ordered KTa₀.₂₅Nb₀.₇₅S₃ in R3m by PET-MAD-S 1.6 (machine-learned potential) → conventional cell volume (hexagonal axes) 1417 Å³, number of atoms in the cell 60, volume per atom 23.61 Å³
SmS in Fm-3m by PBEsol → conventional cell volume (Z = 4) 174.6 Å³, volume per atom 21.83 Å³
RuNiGe2 in P4/mmm by r2SCAN → conventional cell volume (Z = 1) 52.48 Å³
V5Al in Cmmm by PET-OMat-S (machine-learned potential) → conventional cell volume 165.0 Å³, number of formula units Z 2
GaIn₅N₆ in P6̄m2 by r2SCAN → conventional cell volume (12 atoms) 171.7 Å³
Sn₃Cd₄SeTe₆ in C2/m by r2SCAN → conventional cell volume (Z = 2) 813.8 Å³
Sr₂Hg₃Al in P6̄m2 by AM05 → conventional cell volume 155.1 Å³, number of atoms in the cell 6
CsNiF₄ in P4/n by PBE+U → conventional cell volume 393.4 Å³, number of formula units Z 4